Calculated properties

Within r²SCAN+U, Bi2MnF12 (P1, no. 1) is found to have a C11 of 86.6 GPa, a C12 of 13.1 GPa, a C13 of 37.4 GPa, a C22 of 28.0 GPa, a C23 of 18.9 GPa and a C33 of 75.1 GPa.

Within r²SCAN, YAgSe2 (P212121, no. 19) is found to have a C44 of 28.7 GPa, a C55 of 27.7 GPa and a C66 of 22.7 GPa.

Within r²SCAN+rVV10, C10H8N2O7P2Sn3 (P-1, no. 2) is found to have a C45 of -0.5 GPa, a C46 of -1.1 GPa and a C56 of -1.1 GPa.

Within r²SCAN, NaLi2BO3 (P21/c, no. 14) is found to have a C46 of -12.3 GPa.

silver phosphate (Pmn21, no. 31) was studied in r²SCAN, where its C11 equals 125 GPa, its C12 equals 60.6 GPa, its C13 equals 63.8 GPa, its C22 equals 107 GPa, its C23 equals 55.4 GPa and its C33 equals 85.9 GPa.

Gd7LuO12 (I212121) was studied in r²SCAN, where its C11 equals 209 GPa, its C12 equals 111 GPa, its C13 equals 111 GPa, its C22 equals 211 GPa, its C23 equals 111 GPa and its C33 equals 211 GPa.

CaCu5Si2 (Immm, no. 71) was studied in r²SCAN, where its C44 equals 18.9 GPa, its C55 equals 59.6 GPa and its C66 equals 51.7 GPa.

Within r²SCAN+rVV10, C13H18N4S (P-1) is found to have a C45 of 0.3 GPa, a C46 of 0.8 GPa and a C56 of -0.5 GPa.